Simulation summary

ordered Mg0.5Zn0.5S (space group R3m) was studied in r2SCAN, where its refractive index for light polarized perpendicular to the c axis equals 2.146 and its refractive index n_c (E ∥ c) equals 2.112.